{"formula": "Rb2MnTe2", "sg": "Ibam", "case": "(110) surface, ending in Rb over Te", "xc": "r²SCAN+rVV10", "outer atoms move out from slab middle (Rb) [Å]": -0.17}
{"formula": "ThCr2Si2-type BaNi2As2(103) slab", "case": "Ni termination above As", "xc": "r2SCAN meta-GGA", "outer atoms move out from slab middle (Ni) [Å]": -0.53}
{"formula": "BaCuP(10-10) slab", "sg": "P63/mmc, no. 194", "case": "a half-occupied layer of Ba termination above CuP", "xc": "r2SCAN meta-GGA", "outer atoms move out from slab middle (Ba) [Å]": -0.08}
{"formula": "Ta4MoFe", "sg": "P4/mmm", "case": "(100) surface, ending in half a plane of Ta2Mo over Ta2Fe", "xc": "r2SCAN meta-GGA", "outer atoms move out from slab middle (Ta) [Å]": -0.33, "outer atoms move out from slab middle (Mo) [Å]": -0.11}